DFT results

Compound	Space group	Functional	Result
BaPb2MgO	P4/mmm	WC	conventional cell volume (Z = 1) 134.0 Å³
Tl6Ti2O6S	Pmmn, No. 59	r2SCAN+rVV10	conventional cell volume 657.9 Å³; number of formula units Z 2
OsBi4I2	I4/m, No. 87	r2SCAN+rVV10	conventional cell volume (Z = 4) 970.8 Å³
CdNi2O4	Fd-3m, No. 227	DFT-LDA	conventional cell volume (Z = 8) 584.0 Å³; volume per atom 10.43 Å³
SbGa3NAs3	Pm, No. 6	WC	conventional cell volume 169.7 Å³; number of atoms in the cell 8
GeZr6C6Sn	R3m, No. 160	GGA-PBEsol	conventional cell volume (hexagonal axes) 723.8 Å³; number of formula units Z 3
AlIr2Sn2	P-3m1, No. 164	vdW-DF-cx	conventional cell volume 90.67 Å³; number of atoms in the cell 5
Ca2CoGe2O7	P-421m, No. 113	HSE	conventional cell volume (Z = 2) 331.4 Å³
MnCo5Ga4	P4/mmm	MACE-MPA-0 (machine-learned potential)	conventional cell volume (10 atoms) 119.5 Å³
LiAg4Cl7	Cm	r²SCAN	conventional cell volume (Z = 2) 540.5 Å³
RuIr2Cu2Al4	I-4m2, No. 119	r²SCAN	conventional cell volume 283.6 Å³; number of formula units Z 2; volume per atom 15.75 Å³
Pb3O2(SO4)	P21/m	r2SCAN+rVV10	conventional cell volume (Z = 2) 320.6 Å³; volume per atom 16.03 Å³
copper zinc tin sulfide	I-4, No. 82	GGA-PBEsol	conventional cell volume (Z = 2) 311.0 Å³; volume per atom 19.44 Å³
In3B2As4Sb	R3m	r²SCAN	conventional cell volume (hexagonal axes, 30 atoms) 706.9 Å³
rock-salt mercuric sulfide	-	r2SCAN+rVV10	conventional cell volume 166.6 Å³; number of formula units Z 4
CdGa2O4	Imma	r2SCAN+D4	conventional cell volume (Z = 4) 315.5 Å³; volume per atom 11.27 Å³